According to HSE06+SOC, Ga2Hf (space group No. 141) has a thermopower S (undoped, a direction, 600 K) of 9 uV/K, a thermopower S (undoped, a direction, 900 K) of 15 uV/K, an intrinsic Seebeck coefficient along the c axis at room temperature of 0 uV/K and an intrinsic Seebeck coefficient along the c axis at 600 K of 0 uV/K. According to HSE06+SOC, kravtsovite (Ag2PdS) has a S (undoped, 300 K) of 2 uV/K, a S (undoped, 600 K) of 2 uV/K and a S (undoped, 900 K) of 0 uV/K. According to r2SCAN+SOC, Ba2Cu2F2STe (space group No. 99) has a S (undoped, 900 K) of -355 uV/K. According to r2SCAN+SOC, HfLa2N2Se2 (space group No. 139) (remark: The undoped crystal's own electrons and holes change the coefficient by 10 μV/K or more up to 10¹⁸ per cm³ at 900 K, and the second set's often at heavier doping and lower temperature too. Those values hang on the gap, and on giving electrons and holes the same relaxation time. r2SCAN usually makes a gap too narrow. HSE06 gives these bands a gap of 1.59 eV) has a S (undoped, 600 K) of -95 uV/K and a S (undoped, 900 K) of -63 uV/K. According to r2SCAN+SOC, BiGaS3 (space group Ama2) has a thermopower S (undoped, a direction, 900 K) of -40 uV/K, an intrinsic Seebeck coefficient along the b axis at 900 K of -644 uV/K and an intrinsic Seebeck coefficient along the c axis at 900 K of -211 uV/K. According to HSE06+SOC, Al4C4Th (space group No. 87) has a S (undoped, 300 K) of -238 uV/K, a S (undoped, 600 K) of -142 uV/K and a S (undoped, 900 K) of -94 uV/K. According to HSE06+SOC, CsCl-type HfOs has a S (undoped, 300 K) of 6 uV/K, a S (undoped, 600 K) of 12 uV/K and a S (undoped, 900 K) of 18 uV/K. At the HSE06+SOC level, NiPt2Se6 (space group No. 12) shows a Seebeck coefficient α without doping (third most conductive axis, T = 300 K) of -302 uV/K, a Seebeck coefficient α without doping (third most conductive axis, T = 600 K) of -222 uV/K and a Seebeck coefficient α without doping (third most conductive axis, T = 900 K) of -187 uV/K. At the r2SCAN+SOC level, ordered AlSb0.5As0.5 (space group No. 122) shows a thermopower S (undoped, a direction, 900 K) of -236 uV/K and an intrinsic Seebeck coefficient along the c axis at 900 K of -121 uV/K. At the r2SCAN+SOC level, Y3Pd2Si3 (space group Cmcm) (remark: The undoped crystal's own electrons and holes change the coefficient by 10 μV/K or more up to 10²¹ per cm³ at 300 K, up to 10²¹ at 600 K and up to 10²¹ at 900 K, and the second set's often at heavier doping and lower temperature too. Those values hang on the overlap, and on giving electrons and holes the same relaxation time. HSE06 gives these bands no gap) shows a S (undoped, 300 K) of 4 uV/K, a S (undoped, 600 K) of 9 uV/K and a S (undoped, 900 K) of 14 uV/K. According to HSE06+SOC, O5Se2Ti2Y2 (space group No. 139) has a thermopower S (undoped, a direction, 900 K) of -110 uV/K and an intrinsic Seebeck coefficient along the c axis at 900 K of 951 uV/K. According to r2SCAN+SOC, KSe3 (space group C2) (remark: The undoped crystal's own electrons and holes change the coefficient by 10 μV/K or more up to 10¹⁸ per cm³ at 600 K and up to 10¹⁹ at 900 K, and the second set's often at heavier doping and lower temperature too. Those values, of which some even have their sign reversed, hang on the gap, and on giving electrons and holes the same relaxation time. r2SCAN usually makes a gap too narrow. HSE06 gives these bands a gap of 1.12 eV) has a S (undoped, 300 K) of -179 uV/K, a S (undoped, 600 K) of -118 uV/K and a S (undoped, 900 K) of -85 uV/K. At the r2SCAN+SOC level, CuOScSe (space group No. 129) shows a thermopower S (undoped, a direction, 900 K) of 392 uV/K and an intrinsic Seebeck coefficient along the c axis at 900 K of -677 uV/K. At the r2SCAN+SOC level, Bi3ScSe6 (space group P21/m) (remark: The undoped crystal's own electrons and holes change the coefficient by 10 μV/K or more up to 10¹⁹ per cm³ at 600 K and up to 10²⁰ at 900 K, and the second set's often at heavier doping and lower temperature too. Those values, of which some even have their sign reversed, hang on the gap, and on giving electrons and holes the same relaxation time. r2SCAN usually makes a gap too narrow. HSE06 gives these bands a gap of 0.56 eV) shows a Seebeck coefficient α without doping (third most conductive axis, T = 300 K) of -97 uV/K, a Seebeck coefficient α without doping (third most conductive axis, T = 600 K) of 285 uV/K and a Seebeck coefficient α without doping (third most conductive axis, T = 900 K) of 192 uV/K. According to HSE06+SOC, Ca2ZnBi2 (space group Cmc21) has a S (undoped, 300 K) of -19 uV/K, a S (undoped, 600 K) of -22 uV/K and a S (undoped, 900 K) of -24 uV/K. According to r2SCAN+SOC, ordered MoTe1.5Se0.5 (space group No. 156) (remark: The undoped crystal's own electrons and holes change the coefficient by 10 μV/K or more up to 10¹⁸ per cm³ at 600 K and up to 10¹⁹ at 900 K, and the second set's often at heavier doping and lower temperature too. Those values, of which some even have their sign reversed, hang on the gap, and on giving electrons and holes the same relaxation time. r2SCAN usually makes a gap too narrow. HSE06 gives these bands a gap of 0.95 eV) has a thermopower S (undoped, a direction, 300 K) of -376 uV/K, a thermopower S (undoped, a direction, 600 K) of -158 uV/K, a thermopower S (undoped, a direction, 900 K) of -84 uV/K, an intrinsic Seebeck coefficient along the c axis at 600 K of -789 uV/K and an intrinsic Seebeck coefficient along the c axis at 900 K of -596 uV/K. According to r2SCAN+SOC, Zr3Ni4Ge4 (space group Immm) (remark: The undoped crystal's own electrons and holes change the coefficient by 10 μV/K or more up to 10²⁰ per cm³ at 300 K, up to 10²¹ at 600 K and up to 10²¹ at 900 K, and the second set's often at heavier doping and lower temperature too. Those values hang on the overlap, and on giving electrons and holes the same relaxation time. HSE06 gives these bands no gap) has a thermopower S (undoped, a direction, 300 K) of 14 uV/K, a thermopower S (undoped, a direction, 600 K) of 23 uV/K, a thermopower S (undoped, a direction, 900 K) of 25 uV/K, an intrinsic Seebeck coefficient along the b axis at room temperature of 30 uV/K, an intrinsic Seebeck coefficient along the b axis at 600 K of 35 uV/K and an intrinsic Seebeck coefficient along the b axis at 900 K of 23 uV/K. According to r2SCAN+SOC, MgHfN2 (space group I41/amd) has a S (undoped, 600 K) of -420 uV/K and a S (undoped, 900 K) of -298 uV/K. According to r2SCAN+SOC, Cu2GeHgSe3Te (space group No. 8) (remark: The undoped crystal's own electrons and holes change the coefficient by 10 μV/K or more up to 10¹⁹ per cm³ at 300 K, up to 10²⁰ at 600 K and up to 10²⁰ at 900 K, and the second set's often at heavier doping and lower temperature too. Those values, of which some even have their sign reversed, hang on the overlap, and on giving electrons and holes the same relaxation time. r2SCAN can close a real gap. HSE06 gives these bands a gap of 0.38 eV) has a thermoelectric power of the undoped crystal along its lowest-resistivity direction at room temperature of -44 uV/K, a thermoelectric power of the undoped crystal along its lowest-resistivity direction at 600 K of -49 uV/K, a thermoelectric power of the undoped crystal along its lowest-resistivity direction at 900 K of -49 uV/K, an intrinsic thermopower along the second most conductive direction at room temperature of -67 uV/K, an intrinsic thermopower along the second most conductive direction at 600 K of -80 uV/K and an intrinsic thermopower along the second most conductive direction at 900 K of -82 uV/K. According to r2SCAN+SOC, Bi2OS2 (space group No. 36) (remark: The undoped crystal's own electrons and holes change the coefficient by 10 μV/K or more up to 10¹⁸ per cm³ at 900 K, and the second set's often at heavier doping and lower temperature too. Those values hang on the gap, and on giving electrons and holes the same relaxation time. r2SCAN usually makes a gap too narrow. HSE06 gives these bands a gap of 1.29 eV) has a S (undoped, 600 K) of -202 uV/K and a S (undoped, 900 K) of -139 uV/K. According to r2SCAN+SOC, As3Mg2Sr2 (space group No. 12) (remark: The undoped crystal's own electrons and holes change the coefficient by 10 μV/K or more up to 10¹⁸ per cm³ at 600 K and up to 10¹⁹ at 900 K, and the second set's often at heavier doping and lower temperature too. Those values hang on the gap, and on giving electrons and holes the same relaxation time. r2SCAN usually makes a gap too narrow. HSE06 gives these bands a gap of 1.00 eV) has a thermoelectric power of the undoped crystal along its lowest-resistivity direction at 600 K of 221 uV/K, a thermoelectric power of the undoped crystal along its lowest-resistivity direction at 900 K of 199 uV/K, an intrinsic thermopower along the second most conductive direction at 600 K of -397 uV/K, an intrinsic thermopower along the second most conductive direction at 900 K of -253 uV/K, a Seebeck coefficient α without doping (third most conductive axis, T = 600 K) of 118 uV/K and a Seebeck coefficient α without doping (third most conductive axis, T = 900 K) of 58 uV/K. At the HSE06+SOC level, AuLiMgSn (space group No. 216) shows a S (undoped, 300 K) of 0 uV/K, a S (undoped, 600 K) of -1 uV/K and a S (undoped, 900 K) of -1 uV/K. According to r2SCAN+SOC, Ba2MgBi2 (space group Ibam) (remark: The undoped crystal's own electrons and holes change the coefficient by 10 μV/K or more up to 10¹⁸ per cm³ at 600 K and up to 10¹⁹ at 900 K, and the second set's often at heavier doping and lower temperature too. Those values hang on the gap, and on giving electrons and holes the same relaxation time. r2SCAN usually makes a gap too narrow. HSE06 gives these bands a gap of 0.51 eV) has a thermopower S (undoped, a direction, 300 K) of -33 uV/K, a thermopower S (undoped, a direction, 600 K) of 9 uV/K, a thermopower S (undoped, a direction, 900 K) of -37 uV/K, an intrinsic Seebeck coefficient along the b axis at room temperature of 87 uV/K, an intrinsic Seebeck coefficient along the b axis at 600 K of -59 uV/K and an intrinsic Seebeck coefficient along the b axis at 900 K of -99 uV/K. At the HSE06+SOC level, BiSb3Te6 (space group No. 8) shows a Seebeck coefficient α without doping (third most conductive axis, T = 300 K) of 282 uV/K, a Seebeck coefficient α without doping (third most conductive axis, T = 600 K) of 245 uV/K and a Seebeck coefficient α without doping (third most conductive axis, T = 900 K) of 198 uV/K.